DFT results

Task: estimate the r²SCAN+rVV10 result for amorphous Ge10Sb8Te82 (remark: a learned potential made the glass).
Answer: specific mass 5.68 g/cm3